Computed values

| compound | theory | result |
|---|---|---|
| In0.5625Al0.3125Ga0.125As/In0.75Al0.25As on InP(001) | HSE06 + spin-orbit coupling | conduction-band edge of In0.75Al0.25As above that of In0.5625Al0.3125Ga0.125As -0.103 eV; valence-band edge of In0.5625Al0.3125Ga0.125As above that of In0.75Al0.25As -0.0878 eV; calculated band gap Eg of In0.5625Al0.3125Ga0.125As 1.07 eV; calculated band gap Eg of In0.75Al0.25As 0.878 eV |
| junction between Ga0.0625In0.9375As and InP0.5As0.5 (substrate: AlP0.25Sb0.75(001)) | HSE06 + spin-orbit coupling | conduction-band edge of InP0.5As0.5 above that of Ga0.0625In0.9375As 0.235 eV; valence-band edge of Ga0.0625In0.9375As above that of InP0.5As0.5 0.244 eV; calculated band gap Eg of Ga0.0625In0.9375As 0.331 eV; calculated band gap Eg of InP0.5As0.5 0.810 eV |
| junction between Ga0.6875In0.3125As and Ga0.8125Al0.1875As (substrate: GaAs(001)) | HSE06 + spin-orbit coupling | conduction-band edge of Ga0.8125Al0.1875As above that of Ga0.6875In0.3125As 0.414 eV; valence-band edge of Ga0.6875In0.3125As above that of Ga0.8125Al0.1875As 0.242 eV; calculated band gap Eg of Ga0.6875In0.3125As 0.878 eV; calculated band gap Eg of Ga0.8125Al0.1875As 1.534 eV |
| In0.8125Al0.1875As0.75P0.25/In0.8125Ga0.1875P on InP(001) | HSE06 + spin-orbit coupling | conduction-band edge of In0.8125Ga0.1875P above that of In0.8125Al0.1875As0.75P0.25 0.154 eV; valence-band edge of In0.8125Al0.1875As0.75P0.25 above that of In0.8125Ga0.1875P 0.228 eV; calculated band gap Eg of In0.8125Al0.1875As0.75P0.25 0.986 eV; calculated band gap Eg of In0.8125Ga0.1875P 1.368 eV |
| junction between Cd0.625Zn0.375Se and Hg0.5Zn0.375Cd0.125Se (substrate: InP(001)) | HSE06 + spin-orbit coupling | conduction-band edge of Hg0.5Zn0.375Cd0.125Se above that of Cd0.625Zn0.375Se -0.642 eV; valence-band edge of Cd0.625Zn0.375Se above that of Hg0.5Zn0.375Cd0.125Se -0.259 eV; calculated band gap Eg of Cd0.625Zn0.375Se 1.62 eV; calculated band gap Eg of Hg0.5Zn0.375Cd0.125Se 0.717 eV |
| In0.375Al0.625N/In0.25Al0.75N on In0.375Al0.625N(0001) | HSE06 + spin-orbit coupling | conduction-band edge of In0.25Al0.75N above that of In0.375Al0.625N 0.441 eV; calculated band gap Eg of In0.375Al0.625N 2.849 eV; calculated band gap Eg of In0.25Al0.75N 3.484 eV |
| ZnTe/CdS0.625Te0.375 on ZnTe(110) | HSE06 + spin-orbit coupling | conduction-band edge of CdS0.625Te0.375 above that of ZnTe -1.19 eV; valence-band edge of ZnTe above that of CdS0.625Te0.375 0.490 eV; calculated band gap Eg of ZnTe 1.99 eV; calculated band gap Eg of CdS0.625Te0.375 1.29 eV |
| junction between Cd0.375Hg0.625Se and cadmium selenide (substrate: CdSe(001)) | HSE06 + spin-orbit coupling | conduction-band edge of CdSe above that of Cd0.375Hg0.625Se 0.739 eV; valence-band edge of Cd0.375Hg0.625Se above that of CdSe 0.354 eV; calculated band gap Eg of Cd0.375Hg0.625Se 0.294 eV; calculated band gap Eg of CdSe 1.387 eV |
| junction between In0.125Ga0.875As0.4375P0.5625 and AlP0.875As0.125 (substrate: Al0.375Ga0.625P(001)) | HSE06 + spin-orbit coupling | conduction-band edge of AlP0.875As0.125 above that of In0.125Ga0.875As0.4375P0.5625 -0.560 eV; valence-band edge of In0.125Ga0.875As0.4375P0.5625 above that of AlP0.875As0.125 0.878 eV; calculated band gap Eg of In0.125Ga0.875As0.4375P0.5625 1.777 eV; calculated band gap Eg of AlP0.875As0.125 2.095 eV |
| junction between gallium antimonide and InSb0.5625P0.4375 (substrate: GaSb(001)) | HSE06 + spin-orbit coupling | conduction-band edge of InSb0.5625P0.4375 above that of GaSb -0.405 eV; valence-band edge of GaSb above that of InSb0.5625P0.4375 0.192 eV; calculated band gap Eg of GaSb 0.589 eV; calculated band gap Eg of InSb0.5625P0.4375 0.376 eV |
| junction between In0.4375Al0.375Ga0.1875As and Al0.25Ga0.75As0.6875Sb0.3125 (substrate: InP(001)) | HSE06 + spin-orbit coupling | conduction-band edge of Al0.25Ga0.75As0.6875Sb0.3125 above that of In0.4375Al0.375Ga0.1875As 0.199 eV; valence-band edge of In0.4375Al0.375Ga0.1875As above that of Al0.25Ga0.75As0.6875Sb0.3125 -0.414 eV; calculated band gap Eg of In0.4375Al0.375Ga0.1875As 1.199 eV; calculated band gap Eg of Al0.25Ga0.75As0.6875Sb0.3125 0.985 eV |
| junction between Ga0.875In0.125P and GaP0.6875As0.3125 (substrate: GaP0.6875As0.3125(001)) | HSE06 + spin-orbit coupling | conduction-band edge of GaP0.6875As0.3125 above that of Ga0.875In0.125P 0.063 eV; valence-band edge of Ga0.875In0.125P above that of GaP0.6875As0.3125 -0.170 eV; calculated band gap Eg of Ga0.875In0.125P 2.163 eV; calculated band gap Eg of GaP0.6875As0.3125 2.056 eV |